Computed values

DFT (r2SCAN) run on Ba2As2TeO9 (No. 2) finished: shear modulus = 21.3 GPa, Young's modulus = 55.7 GPa, Poisson ratio = 0.31, density = 4.99 g/cm³, hydrostatic bulk modulus = 47.6 GPa, universal anisotropy index = 2.1